Computed values

compound	symmetry	functional	result
LaAsTe	P4/nmm	r²SCAN+rVV10	As quadrupolar coupling magnitude 263 MHz; highest NQR transition frequency for As 131 MHz; main component V<sub>zz</sub> of the EFG tensor at Te 8.99 ×10²¹ V/m²; η<sub>Q</sub>(Te) 0.00
magnesium aluminate	R3m	DFT-r2SCAN	Al 3p electron count per atom (filled states) 0.7; mean energy of the filled aluminum 3p states measured from the valence band edge -3.74 eV; O 2p electron count per atom (filled states) 5.3; mean energy of the filled oxygen 2p states measured from the valence band edge -2.54 eV
Ag2In2SeS3	C2	r²SCAN+rVV10	minimum indium–sulfur bond distance d<sub>min</sub> 2.48 Å; minimum silver–sulfur bond distance d<sub>min</sub> 2.52 Å; minimum indium–selenium bond distance d<sub>min</sub> 2.58 Å
Ni<sub>2</sub>PtAg<sub>5</sub>	Cmmm	DFT-PBEsol	compression modulus 153 GPa
MnAu<sub>8</sub>In<sub>2</sub>	Immm	r²SCAN + SOC	μ₀H_K 1.8 T; dimensionless magnetic hardness (κ) 1.87; upper bound on (BH)_max 13 kJ/m³; magnetic polarization J (spin only) 0.25 T
Pd5AgBi	P4/mmm	DFT-r2SCAN	minimum palladium–bismuth bond distance d<sub>min</sub> 2.75 Å; minimum palladium–silver bond distance d<sub>min</sub> 2.81 Å
K2PuO3	C2/m	r²SCAN+U	local magnetic moment on Pu 3.62 Bohr magnetons
ScIr<sub>3</sub>B<sub>4</sub>	P6<sub>3</sub>/m	DFT-r2SCAN	modulus of rigidity (G) 115 GPa; Young modulus 304 GPa